DFT results

r2SCAN+rVV10 shifted to the HSE06 gap run on TlAgBiCl6 (space group #5) finished: computed onset above band gap = 0.02 eV, onset of direct absorption at 10 per μm = 0.90 eV, direct absorption at 589 nm = 1.4 per μm, efficiency of an ideal solar cell 0.5 μm thick by direct absorption = 26.9 %
r2SCAN+rVV10 shifted to the HSE06 gap run on Sr4TeS3 (space group #166) finished: computed onset above band gap = 0.67 eV, onset of direct absorption at 10 per μm = 3.70 eV, direct absorption at 589 nm = 0.00 per μm, efficiency of an ideal solar cell 0.5 μm thick by direct absorption = 4.0 %